Simulation summary

1. tetragonal InNb2Zr2 (P4/nmm): anisotropic Eliashberg theory in r2SCAN superconducting temperature by anisotropic Eliashberg theory in r2SCAN 10.7 K